Computed values

r²SCAN+U predicts that tetragonal FePaGe2O8 (I-4m2) has a net magnetic moment μ of 0.00 μ_B/atom.
DFT-PBEsol predicts that trigonal NbGaN2 (P3m1) (remark: without LO-TO splitting) has a highest-frequency Γ mode without LO–TO splitting of 599 cm^-1.
HSE06 + SOC gives holes in Ta2PdS6 (C2/m) a S (900 K, doping 1e+18 cm⁻³) of 38 μV K⁻¹, a S (900 K, doping 1e+19 cm⁻³) of 81 μV K⁻¹, a S (900 K, doping 1e+20 cm⁻³) of 180 μV K⁻¹ and a S (900 K, doping 1e+21 cm⁻³) of 36 μV K⁻¹.
DFT (r2SCAN) gives tetragonal Ti2IrZn (P4/mmm) a modulus of rigidity (G) of 55.9 GPa, a Young's modulus of elasticity of 152 GPa, a transverse contraction ratio of 0.36, a density of 9.78 g cm⁻³, a bulk modulus of elasticity of 180 GPa and an elastic anisotropy (universal index) of 4.1.
r²SCAN+rVV10 predicts that silicon boron oxynitride glass (Si0.54B0.46O1.517N0.169) (remark: a learned potential made the glass) has a longitudinal wave velocity of 5.23 km s⁻¹ and a transverse sound velocity of 3.01 km s⁻¹.
DFT (r2SCAN) gives vacancy-ordered double perovskite Cs2GeCl6 (Fm-3m) a theoretical VBM–CBM gap of 2.66 eV.
DFT (r2SCAN) gives monoclinic KC3O5N4H (P21/c) a net magnetic moment μ of 0.00 μ_B/atom.
CCSD(T) embedded in RPA+ predicts that diffusion of interstitial chlorine in zinc-blende GaAs (charge state +1) (remark: not checked against measurements) has a 3D migration barrier of 1.17 eV.
DFT (r2SCAN) predicts that rhombohedral Ta2Ru3Ge2 (R3m) has an average Bader charge of Ta of 1.42 e, an average Bader charge of Ru of -0.89 e and an average Bader charge of Ge of -0.08 e.
DFT (r2SCAN) gives a small electron polaron in orthorhombic BaMgTe2O7 (Ama2) a self-trapping energy of 0.67 eV, a level position below the CBM of 2.09 eV, a lattice distortion energy of 1.42 eV and a hopping energy barrier E_hop of 0.31 eV.
DFT (r2SCAN) gives monoclinic CsGdMo2O8 (P2/c) (temperature: 300 K) a phonon thermal conductivity along the a axis of 0.50 W/(m K), a lattice contribution to the b-axis thermal conductivity of 1.2 W/(m K) and a κL along c of 1.6 W/(m K).
DFT (r2SCAN) gives ZrPdAl (Pnma) an average Bader volume of Zr of 15.8 Å^3, an average Bader volume of Pd of 25.6 Å^3 and an average Bader volume of Al of 11.4 Å^3.